DFT results

| compound | symmetry | system | functional | N(E) within ~0.4 eV of E_F [states/eV per atom] |
|---|---|---|---|---|
| Hf8C3N3S2 | P-3m1, #164 | neutral C_S center, 48-atom cell | r²SCAN+D3(BJ) | 0.245 |